We ran DFT (r2SCAN) on ScFeC₂ [P4/nmm, tetragonal] (remark: without LO-TO splitting) and found that its highest zone-center phonon is 1273 cm-1.
When holes in CaSc2TiO6 [R3] is calculated with HSE06+SOC, the Seebeck coefficient at 900 K (doping 1e+18 per cm³) is 865 μV/K, the Seebeck coefficient at 900 K (doping 1e+19 per cm³) is 666 μV/K, the Seebeck coefficient at 900 K (doping 1e+20 per cm³) is 468 μV/K and the Seebeck coefficient at 900 K (doping 1e+21 per cm³) is 272 μV/K.
We ran DFT (r2SCAN) on Nb₂Ru₅SnB₂ [P4/mbm, tetragonal] and found that its colour CIELAB (L*) is 79, its colour CIELAB (a*) is -1, its colour CIELAB (b*) is 2 and its colour CIELAB (C*) is 2.
We ran DFT (r2SCAN) on BaCu2Si [Cmcm] and found that its field gradient Vzz (Ba) is 18.6 ×10²¹ V/m², its field gradient's asymmetry (Ba) is 0.93, its quadrupole coupling size (Ba) is 106 MHz, its highest NQR line (Ba) is 60.2 MHz, its field gradient Vzz (Cu) is 3.78 ×10²¹ V/m² and its field gradient's asymmetry (Cu) is 0.24.
We ran r2SCAN+rVV10 on Pd₂VTe₃ [P2₁/m, monoclinic] and found that its formation energy is -0.35 eV/atom.
We ran r2SCAN+rVV10 on the (1 -1 0) surface of LiHgZnInSe₂S₂ [P1, triclinic] and found that its surface energy is 0.60 J/m2.
When YScPd4Ga2 [P-6m2] is calculated with DFT (r2SCAN), the interband ε2 (3 eV) is 11 and the interband ε2 (5 eV) is 8.2.
We ran r2SCAN+SOC on holes in monoclinic BaMo₂TeO₉ (remark: The holes are so heavy that they may hop rather than move in bands, which the calculation assumes) and found that its highest power factor over relaxation time (300 K) is 6.8 ×10¹⁰ W/(m K² s).
We ran DFT (r2SCAN) on ErCuO₂ [R-3m, rhombohedral] and found that its lattice thermal conductivity along a at 300 K by the Boltzmann equation in r2SCAN is 19.17 W/(m K), its lattice thermal conductivity along b at 300 K by the Boltzmann equation in r2SCAN is 19.17 W/(m K), its lattice thermal conductivity along c at 300 K by the Boltzmann equation in r2SCAN is 21.00 W/(m K), its free path beyond which half of the heat is carried at 300 K by the Boltzmann equation in r2SCAN is 155.1 nm, its mean lattice thermal conductivity with one isotope of each element at 300 K by the Boltzmann equation in r2SCAN is 20.13 W/(m K) and its share of the heat-carrying phonons' scattering that is by four-phonon collisions at 300 K by the Boltzmann equation in r2SCAN is 16.6 %.
We ran DFT (r2SCAN) on Y2Co2Zn15 [R-3m] and found that its field gradient Vzz (Y) is -0.96 ×10²¹ V/m², its field gradient's asymmetry (Y) is 0.10, its field gradient Vzz (Co) is 0.54 ×10²¹ V/m², its field gradient's asymmetry (Co) is 0.27, its quadrupole coupling size (Co) is 5.45 MHz and its highest NQR line (Co) is 1.16 MHz.
We ran r2SCAN+rVV10 on Ba₆GeO₂ [C2/m, monoclinic] and found that its site moments (Ge) is -0.05 μB.
When K₃Rh₃NpS₈ [R-3m, rhombohedral] is calculated with DFT (r2SCAN), the energy above hull is 47 meV/atom, the cohesive energy is 4.25 eV/atom, the density is 4.66 g/cm³ and the formation energy with spin-orbit coupling is -1.138 eV/atom.
We ran DFT (r2SCAN) on La3YIn2 [Pmc21] and found that its unscreened plasma energy of free electrons is 1.60 eV, its least unscreened plasma energy over polarisations is 1.49 eV, its lowest plasmon is 11.70 eV, its plasmonic quality −ε1/ε2 at 633 nm is 0.24, its sunlight absorbed by an opaque piece is 40 % and its daylight through a 10 nm film is 24 %.
We ran DFT (r2SCAN) on LaIrPdSn2 [P4/nmm] and found that its electrons per atom (filled shells, La 5d) is 2.0, its band centre from the Fermi level (filled shells, La 5d) is -2.29 eV, its electrons per atom (filled shells, La 4f) is 0.2, its band centre from the Fermi level (filled shells, La 4f) is -1.67 eV, its electrons per atom (filled shells, Ir 5d) is 8.2 and its band centre from the Fermi level (filled shells, Ir 5d) is -2.49 eV.
When Cs2MnF5 [P4/mmm] is calculated with r2SCAN+U (remark: without LO-TO splitting), the highest zone-center phonon is 555 cm-1.
When C10H6CuN4NiS4 [P42/mmc] is calculated with r2SCAN+rVV10, the hole mass (in the ab plane) is 2.4 m_e and the hole mass (along c) is 0.66 m_e.
We ran hybrid DFT (HSE06) on beta-mercuric sulfide [F-43m, cubic] and found that its formation energy is -0.25 eV/atom. Experimentally, HgS (F-43m) has a formation enthalpy of -53.97 kJ/mol, or -0.2797 eV/atom (black, 298.16 K).
We ran r2SCAN+rVV10 with HSE06 band edges on ThOS (001) on top of WSe₂ (0001) and found that its valence offset (film less substrate) is -1.65 eV and its conduction offset (film less substrate) is -1.22 eV.
We ran HSE06 with r2SCAN's spin-orbit shift on GaS on SnS2 and found that its calculated lower sheet's gap is 2.46 eV and its calculated upper sheet's gap is 3.30 eV.
When Cs₂PoF₆ [P-3m1, trigonal] is calculated with DFT (r2SCAN), the electron effective mass is 2.40 m_e.
When NdNiAl₂ [Cmcm, orthorhombic] (uniaxial [001] strain of -2%) is calculated with DFT (PBEsol), the lattice constant a is 4.078 Å, the lattice constant b is 10.52 Å, the lattice constant c is 6.773 Å, the density is 5.875 g/cm³, the mean distance to the nearest neighbour is 2.503 Å and the shortest distance from Al to its first shell of neighbours is 2.412 Å.
When a terbium monovacancy (VTb) in KTbS₂ [R-3m, rhombohedral] (Δμ at the growth limit of lowest defect ΔH_f) is calculated with r2SCAN+rVV10 with HSE06 band edges (remark: further charges may be stable), the formation energy with Fermi level at valence band top (charge +3) is 1.52 eV, the formation energy with Fermi level at valence band top (charge +2) is 1.99 eV, the formation energy with Fermi level at valence band top (charge +1) is 2.34 eV, the formation energy with Fermi level at valence band top (charge -1) is 4.75 eV, the formation energy with Fermi level at valence band top (charge -2) is 5.80 eV and the formation energy with Fermi level at valence band top (charge -3) is 7.42 eV.
We ran r2SCAN+U on CsTiVF₆ [Imma, orthorhombic] and found that its magnetic moment is 0.44 μB/atom.
When Ru₂Ta₃O₁₀ [P2₁/c, monoclinic] is calculated with DFT (r2SCAN), the formation energy is -2.40 eV/atom.
We ran DFT (PBEsol) on Na₈Ba₂Bi₃Sb [Pm, monoclinic] and found that its mean distance from the Na site to its first shell of neighbours is 3.467 Å.
We ran HSE12 on W₂SO₅ [P4mm, tetragonal] and found that its calculated band gap is 1.97 eV.
We ran r2SCAN+rVV10 on C₆H₈BaN₆O₈ [P-1, triclinic] and found that its exfoliation energy without relaxing the layer is 85.7 meV/Å², its layer spacing in the crystal is 9.24 Å and its shortest contact between layers is 1.68 Å.
When VMnIr2 [P4/mmm] is calculated with PBEsol+SOC (remark: doubtful), the magnetic moment is 0.39 μB/atom.
We ran r2SCAN+rVV10 on Ima2 Ba2In2O5(100) on Fm-3m MgO(100) and found that its shortest distance across is 1.97 Å.
When Cs₂PoI₆ [I4/m, tetragonal] is calculated with BLYP+D3 (remark: doubtful), the calculated smallest direct gap is 1.508 eV.
When CaNiRuGa₂ [I-4m2, tetragonal] is calculated with DFT (r2SCAN), the field gradient Vzz (Ca) is -2.90 ×10²¹ V/m², the field gradient's asymmetry (Ca) is 0.00, the quadrupole coupling size (Ca) is 2.86 MHz, the highest NQR line (Ca) is 0.613 MHz, the field gradient Vzz (Ni) is 1.41 ×10²¹ V/m² and the field gradient's asymmetry (Ni) is 0.00.
We ran a fit to the RPA's screening (on r2SCAN's bands) on LiBe₂GaSe₄ [Pc, monoclinic] and found that its inverse range of the screening is 1.22 Å⁻¹.